Simulation summary

HSE predicts that Ca3Ga2As4 (C2/c) has a theoretical energy band gap of 1.23 eV.